DFT results

crystal  symmetry  theory  result
YAu2Cd  Fm-3m  DFT (PBEsol)  volume of the conventional unit cell 322.0 Å³; number of atoms in the cell 16
TiOF2  P4/mmm  r2SCAN meta-GGA  volume of the conventional unit cell (4 atoms) 55.84 Å³